Simulation summary

Calculations on cubic spinel CdIn2O4 with MS2 yield a unit-cell volume (56 atoms) of 777.8 Å³. Calculations on Ru4ZnP2 (P4/mmm) with DFT-r2SCAN yield a unit-cell volume of 92.26 Å³ and a number of formula units Z of 1.